First-principles data

compound, space group, theory, remark, result
cubic zinc silicide (Zn2Si), No. 225, MS-B86bl, -, unit cell volume 201.8 Å³; number of formula units Z 4
monoclinic rubidium yttrium bismuth sulfide (Rb2YBiS4), No. 13, r²SCAN+rVV10, -, cell volume V 442.7 Å³; number of formula units Z 2
YMnS3, Pm-3m, PET-OMat-S (machine-learned potential), -, unit cell volume 96.81 Å³; number of atoms in the cell 5; volume per atom 19.36 Å³
tetragonal Au-In compound AuIn, No. 123, PBE, -, unit-cell volume 42.45 Å³; number of formula units Z 1
12R-lead iodide, -, optB88-vdW, -, cell volume (hexagonal axes) 773.7 Å³; number of atoms in the cell 18
tetragonal hafnium digermanide, No. 139, PET-OMat-S (machine-learned potential), -, unit-cell volume (6 atoms) 108.3 Å³; volume per atom 18.06 Å³
PbMg5Se6, P3m1, MACE-MPA-0 (machine-learned potential), -, unit cell volume 349.2 Å³; number of atoms in the cell 12
tetragonal copper mercury chloride (Cu2HgCl4), No. 121, GFN1-xTB (tight binding), doubtful: it relaxed to a cell whose proportions differ from the given one's by over 8%, volume of the unit cell (Z = 2) 360.9 Å³
wakefieldite (yttrium orthovanadate), -, MACE-MPA-0+D3(BJ) (machine-learned potential), -, unit-cell volume 329.1 Å³; number of formula units Z 4; volume per atom 13.71 Å³
trigonal strontium lanthanum silver phosphide (SrLaAg2P2), No. 164, PBEsol, -, volume of the conventional unit cell (6 atoms) 132.9 Å³; volume per atom 22.14 Å³
K4InNp3S8, R-3m, r²SCAN+rVV10, -, "cell volume (hexagonal axes, 48 atoms) 1265 Å³"
tetragonal yttrium gallium nitride (YGaN2), No. 115, PET-MAD-S 1.6 (machine-learned potential), -, unit cell volume (Z = 1) 58.24 Å³
triclinic Ga2MgSSe3, No. 1, HSE06, -, volume of the conventional unit cell 174.0 Å³; number of formula units Z 1
AlMo4N6, P-31m, r²SCAN, -, unit cell volume (Z = 2) 220.9 Å³
Cs5CuSbAs, R3m, optPBE-vdW, -, unit cell volume (hexagonal axes) 1027 Å³; number of formula units Z 3
monoclinic zirconium sulfide (Zr2S3), No. 12, r²SCAN, -, cell volume V (Z = 4) 410.4 Å³; volume per atom 20.52 Å³
cubic copper zinc oxide (Cu6ZnO8), No. 225, MACE-MPA-0 (machine-learned potential), -, unit cell volume (60 atoms) 770.9 Å³; volume per atom 12.85 Å³
Cu2Si, P4/nmm, PBEsol, -, volume of the unit cell (Z = 2) 75.78 Å³; volume per atom 12.63 Å³
monoclinic Fe-Pt-Cu-Ni compound Fe2PtCu2Ni2, No. 12, MACE-MPA-0 (machine-learned potential), -, cell volume (Z = 2) 172.5 Å³
monoclinic magnesium gallium titanium nitride (MgGaTiN3), No. 9, r²SCAN, -, volume of the conventional unit cell 289.7 Å³; number of formula units Z 4
orthorhombic Sc-Ir-Cu-Ag compound Sc6Ir3CuAg2, No. 71, PBEsol, -, unit-cell volume (24 atoms) 411.3 Å³
C15 Bi2Rb, -, revPBE, -, conventional cell volume 967.0 Å³; number of formula units Z 8
cubic GePdSb, No. 198, r²SCAN+rVV10, -, unit cell volume 246.1 Å³; number of formula units Z 4
cubic Hf-Cu-Zn compound HfCu4Zn, No. 216, vdW-DF-C09, -, volume of the unit cell (24 atoms) 315.6 Å³
cubic Li-Mg-Zn compound Li2MgZn, No. 225, r²SCAN, -, unit-cell volume 266.4 Å³; number of atoms in the cell 16
orthorhombic iron platinum, No. 38, PBEsol, -, cell volume (12 atoms) 161.5 Å³
monoclinic tantalum selenide (TaSe), No. 11, r²SCAN+rVV10, -, cell volume (Z = 34) 1384 Å³
orthorhombic SbScTe3, No. 71, SevenNet-l3i5 (machine-learned potential), -, volume of the unit cell 624.4 Å³; number of formula units Z 4
tetragonal Mo-Pt-Cu compound MoPt9Cu2, No. 123, r²SCAN, -, unit cell volume 176.0 Å³; number of formula units Z 1
LaCl, C2/m, r²SCAN+D3(BJ), -, unit cell volume 256.4 Å³; number of formula units Z 4; volume per atom 32.05 Å³
trigonal Nb2SSe2Te, No. 156, rev-vdW-DF2, -, conventional cell volume (6 atoms) 138.6 Å³
VTaO4, R-3m, PET-OMat-S+D3(BJ) (machine-learned potential), -, unit cell volume (hexagonal axes) 179.0 Å³; number of formula units Z 3